Simulation summary

intermetallic Hf<sub>3</sub>RuIr<sub>2</sub> (space group Cmmm) by DFT (r2SCAN) -> magnetic moment 0.50 μB per formula unit
NpNi2Ge2 (space group I4/mmm) by hybrid DFT (HSE06) (remark: not the ground state) -> magnetic moment 3.66 μB per formula unit
Ag2HgSnTeS3 (space group Cm) by r²SCAN+rVV10 -> magnetic moment 0.00 μB per formula unit
Ta49Si23 (space group P422) by DFT (r2SCAN) -> magnetic moment 0.00 μB per formula unit
Cu<sub>4</sub>Co<sub>6</sub>SO<sub>12</sub> (space group Fmm2) by PBE+U -> magnetic moment 0.02 μB per formula unit
nickel gold arsenide (NiAu<sub>2</sub>As<sub>2</sub>) (space group P-3m1) by r²SCAN+rVV10 -> magnetic moment 0.00 μB per formula unit
barium vanadium trisulfide (space group Pm-3m) by rev-vdW-DF2 (remark: doubtful) -> magnetic moment 0.31 μB per formula unit
IrPt4Ni3 (space group I4/mmm) by DFT-PBEsol -> magnetic moment 2.02 μB per formula unit